Computed values

CoSb$_3$ skutterudite, at a temperature of 300 K
functional: r2SCAN meta-GGA
lattice thermal conductivity κ$_l$ in the absence of isotopic disorder: 13 W m⁻¹ K⁻¹
C$_V$: 1.69 MJ/(m³ K)
heat-capacity-weighted anharmonic phonon linewidth as a percentage of frequency: 0.35
percentage ratio of third-order to harmonic forces under classical thermal sampling: 14

cubic BaIr$_4$Sb$_{12}$ (space group Im-3), (100) facet
functional: r2SCAN+rVV10
surface energy γ: 0.8 J m⁻²

monoclinic Sc$_3$MoN$_4$ (space group P2/c)
functional: r2SCAN shifted to the HSE06 gap
n$_∞$: 3.92
high-frequency dielectric constant: 15.3
n(589 nm): 5.21
static electronic birefringence: 0.528
optical anisotropy Δn (589 nm): 2.120
direct absorption edge (α = 1 μm⁻¹): 1.72 eV

rocksalt RbF
functional: rev-vdW-DF2
sound velocity, longitudinal: 3.55 km/s
transverse acoustic velocity: 1.96 km/s
Debye temperature: 225 K
measured: longitudinal speed of sound 3.42 km/s (rock salt, polycrystal), transverse speed of sound 1.828 km/s (rock salt, 295 K, Hill average of single-crystal constants, ultrasonic pulse), Debye temperature 228 K

monoclinic AgGaGe$_2$Se$_6$ (space group Cc)
functional: r2SCAN+rVV10
compression modulus: 29 GPa

hexagonal YGaO3 (space group P63cm), electrons
functional: r2SCAN with spin–orbit coupling
Seebeck coefficient S at room temperature and doping concentration 1e+18 cm⁻³: -376 uV/K
Seebeck coefficient S at room temperature and doping concentration 1e+19 cm⁻³: -186 uV/K
Seebeck coefficient S at room temperature and doping concentration 1e+20 cm⁻³: -58 uV/K

triclinic CuV$_2$O$_6$ (space group P-1), uniaxial strain ∥ [001]: +0.5%
functional: HSEsol
magnetic moment: 0.1 μB/atom

CaRhIn4 (space group Pmma)
functional: r2SCAN meta-GGA
stiffness coefficient c$_{11}$: 118 GPa
stiffness coefficient c$_{12}$: 47.3 GPa
stiffness coefficient c$_{13}$: 42.2 GPa
stiffness coefficient c$_{22}$: 102 GPa
stiffness coefficient c$_{23}$: 53.1 GPa
stiffness coefficient c$_{33}$: 108 GPa

Sc6Ge (space group P63/m)
functional: r2SCAN meta-GGA
calculated density: 3.62 g/cm³
energy relative to the most stable decomposition products: 162 meV per atom
cohesive energy E$_c$: 4.19 eV atom⁻¹
Fermi-level density of states: 1.01 per eV per atom

monoclinic BaSc$_2$Si$_3$O$_{10}$ (space group P2$_1$/m), neutral V$_{O}$, oxygen-rich environment, lattice site 4f at (x, y, z) = (0.46, 0.14, 0.17)
functional: r2SCAN meta-GGA
unrelaxed formation energy E$_f$: 6.59 eV
change in net magnetic moment: 0.0 μB

triclinic C$_{16}$H$_{10}$O$_{10}$Zn$_2$ (space group P-1)
functional: r2SCAN+rVV10
shear modulus μ: 12.8 GPa
Young's modulus: 33.2 GPa
Poisson's ratio: 0.29
calculated density: 2.25 g/cm³
bulk modulus: 21.5 GPa
universal elastic anisotropy index: 4.8

Ba4SeS3 (space group Cmmm), interstitial Ba, in the growth that favours it most
functional: r2SCAN+rVV10 with HSE06 band edges
remark: further charges may be stable
defect formation energy E^f for a mid-gap Fermi level: 1.05 eV